zinc-blende SiGe (F-43m), antimony–phosphorus complex (Sb_Si–P_Ge), ordered mixed crystal by HSE06 (remark: P_Ge–Sb_Si(+2) can rearrange into a lower defect; shallow levels aren't counted) -> highest stable charge state q_max 2 e
monoclinic HfO2 (P21/c), lithium–zirconium complex (Li_i–Zr_Hf) by HSE06 (remark: shallow levels aren't counted) -> highest stable charge state q_max 1 e
Ge-I, antimony–antimony complex (Sb_Ge–Sb_Ge) by HSE06 (remark: shallow levels aren't counted) -> highest stable charge state q_max 2 e, lowest stable charge state q_min 0 e
diamond cubic Si (Fd-3m), boron–gold complex (B_Si–Au_Si) by HSE06 (remark: shallow levels aren't counted) -> highest stable charge state q_max 1 e, lowest stable charge state q_min -2 e
4H-SiC, hydrogen–nitrogen complex (H_i–N_C) by HSE06 (remark: shallow levels aren't counted) -> highest stable charge state q_max 2 e, lowest stable charge state q_min 0 e
rock-salt MgO, titanium–fluorine complex (Ti_Mg–F_O) by HSE06 (remark: shallow levels aren't counted) -> highest stable charge state q_max 3 e, lowest stable charge state q_min 0 e
w-AlN, lithium–carbon complex (Li_Al–C_N) by HSE06 (remark: C_N–Li_Al(+5) can rearrange into a lower defect; C_N–Li_Al(+5) may not be converged; C_N–Li_Al can rearrange into a lower defect; shallow levels aren't counted) -> highest stable charge state q_max 5 e
HfZrO4 (Pc), Zr vacancy, an ordered alloy by HSE06 (remark: v_Zr(0) can rearrange into a lower defect; the host may rearrange around v_Zr(0); v_Zr can rearrange into a lower defect; shallow levels aren't counted) -> highest stable charge state q_max 0 e